First-principles data

cubic ZrOS [P213] | r²SCAN | density 4.94 g/cm³ | energy above competing phases -30 meV/atom | cohesive energy 6.63 eV/atom; vs experiment: density 4.87 g/cm³ (cubic)
amorphous Zn40Sn31Al19Ga10 oxide | r²SCAN+rVV10 (remark: a learned potential made the glass) | density 5.533 g/cm³ | Young's modulus 124.305 GPa | mean coordination of the cations 4.895 | mean bond length 1.981 Å | formation energy -2.007 eV/atom